Simulation summary

DySI [Pmmn], electrons in the conduction band / DFT-HSE06 / highest power factor over relaxation time (300 K) 28 ×10¹⁰ W/(m K² s) / highest power factor over relaxation time (600 K) 62 ×10¹⁰ W/(m K² s) / highest power factor over relaxation time (900 K) 87 ×10¹⁰ W/(m K² s)
La5Ir2Pt2 [Cmce] / DFT-r2SCAN / permittivity at 633 nm (ε1) -2.6 / permittivity at 633 nm (ε2) 19